DFT results

Bi1 Br1 Se1 in P21/m, +1.12% [010]/[100] shear strain / rVV10 / lowest optical phonon at the zone centre (negative if imaginary): 27.03 cm⁻¹
Sb1 Zr3 in I-4 / r2SCAN / volume: 23.2 Å³ per atom
Co2 Fe2 Ni2 Pd1 in Pm, Pm configuration, 42% heteroatomic pairs / MACE-MPA-0 (machine-learned potential) / energy relative to the Pm order with 46% unlike pairs: 3.243 meV/atom
LiRhSn4 in I4/mcm / r2SCAN / permittivity at 633 nm (ε1): -4.3 / permittivity at 633 nm (ε2): 28